Computed values

According to MACE-MPA-0 (machine-learned potential), K2GaInO4 (P2/m, #10) (remark: without LO-TO splitting) has a highest Γ-point phonon frequency of 499 1/cm. At the DFT-PBEsol level, La5Pt2Sn (Fmmm, #69) shows an electronic density of states near the Fermi level (within about 0.4 eV) of 1.091 states/eV per atom. According to r2SCAN+rVV10, I4/mcm Fe2B(001) on I4/mmm TiGa3(112) has a work per unit area to separate the interface into two free surfaces of 3.62 J/m2, a shortest film–substrate distance of 2.20 Å and a work function difference (Fe2B minus TiGa3) of 1.37 eV. According to DFT-r2SCAN, SBT (Aea2, #41) (remark: has imaginary modes) has a high-frequency dielectric constant of 5.11, a refractive index (RI) of 2.26, a n_max − n_min of 0.034, a below-gap reflectance of 0.149, an electronic contribution to the polarizability of 26.9 Å³ per formula unit and a wavenumber of the highest-lying longitudinal polar phonon of 937 1/cm. Experiment gives SrBi2Ta2O9 (Cmc21) an electronic permittivity of 5.3 and a refractive index of 2.25 (film, at 1064 nm). According to WC, CsK2Au3Sb2 (R-3m, #166) has a hole conductivity effective mass (directional harmonic mean) of 0.333 m0, a Voigt–Reuss–Hill shear modulus of 11.56 GPa, a Hill Young's modulus EH of 29.47 GPa, a C11 of 34.00 GPa and a C12 of 13.14 GPa. According to r2SCAN+rVV10 and r2SCAN, PtP2S6 (C2) (remark: signs depend on the cell's orientation) has a piezoelectric modulus d34 of 1.2 pC/N and a piezoelectric modulus d36 of 0.1 pC/N. According to DFT-r2SCAN, Ni3N (P6322) (-1% uniaxial strain along [11-20]) has an atomic volume of 9.6 A^3/atom. According to r2SCAN+rVV10, NiSb2(101) on NaF(100) (remark: this method failed a lab check: work of separation) has a work per unit area to separate the interface into two free surfaces of 0.26 J/m2. According to DFT-HSE06, In3Ga3PSb5 (Pmm2, #25) (remark: doubtful: it includes the strain energy of another functional's geometry) has a ΔHf of 0.04 eV per atom. At the r2SCAN with HSE06 band edges level, N(Ga) in luzonite-type In0.25Ga0.75N shows an emission linewidth at 300 K for electron capture by the +2 charge state of 0.40 eV. At the r2SCAN shifted to the HSE06 gap level, CdMnS2 (P3m1, #156) shows a refractive index extrapolated to infinite wavelength of 2.27, a high-frequency dielectric constant of 5.18, an index of refraction at 589 nm of 2.40, a long-wavelength refractive-index anisotropy of 0.038, a birefringence at 589 nm of 0.047 and an Abbe value of 12. According to DFT-HSE06, GaAl2P3 (Cc, #9) (-1% uniaxial strain along [100]) has a me* of 0.33 m0. At the DFT-r2SCAN level, La2Pd3PtSb4 (P-4m2) shows an atomic volume of 23.0 A^3/atom. According to r2SCAN+rVV10 shifted to the HSE06 gap, Ba2OTe (P4/nmm) has a n⊥c (λ = 589 nm) of 2.37 and a c-axis refractive index at 589 nm of 2.28. According to r2SCAN+DMFT at 600 K with a fixed double counting, paramagnetic, V11Mn8Al5 (C2/m, #12) (double counting: fixed, bands: r2scan, kelvin: 600) has a band gap of the paramagnetic state from DMFT of 0.0 eV. According to DFT-r2SCAN, Zr4Zn2O (31-1) (C2/m, #12) has an E_vac − EF of 3.82 eV.